Y5As4S in Immm by r2SCAN → zz component of the S electric-field-gradient tensor in its principal axis system 0.84 ×10²¹ V/m², EFG asymmetry (S) 0.19, absolute value of the nuclear quadrupole coupling constant of sulfur 1.41 MHz, max. NQR freq. (S) 0.708 MHz
Ra2LaAg5S6 in C2/m by r²SCAN+rVV10 → zz component of the Ra electric-field-gradient tensor in its principal axis system 5.45 ×10²¹ V/m², EFG asymmetry (Ra) 0.05, zz component of the La electric-field-gradient tensor in its principal axis system 4.29 ×10²¹ V/m², EFG asymmetry (La) 0.93, absolute value of the nuclear quadrupole coupling constant of lanthanum 21.4 MHz, max. NQR freq. (La) 4.16 MHz